Computed values

(NH4)2SrFe(CN)6·2H2O (space group C2/c, #15) / r2SCAN+rVV10 / C$_{46}$: 7.5 GPa
Cu$_2$In (space group Cmcm, no. 63) / MACE-MPA-0 (machine-learned potential) / atomic volume: 15 A^3/atom
La2MgPdO6 (space group P21/c), electrons / r2SCAN with spin–orbit coupling / absolute Seebeck coefficient S(T = 900 K) at doping level N = 1e+18 cm⁻³: -787 uV/K / absolute Seebeck coefficient S(T = 900 K) at doping level N = 1e+19 cm⁻³: -589 uV/K / absolute Seebeck coefficient S(T = 900 K) at doping level N = 1e+20 cm⁻³: -391 uV/K / absolute Seebeck coefficient S(T = 900 K) at doping level N = 1e+21 cm⁻³: -195 uV/K
Al2SiSe (space group I-42d), (110) surface, 4.0 Å film / r²SCAN / surface formation energy: 0.6 J/m^2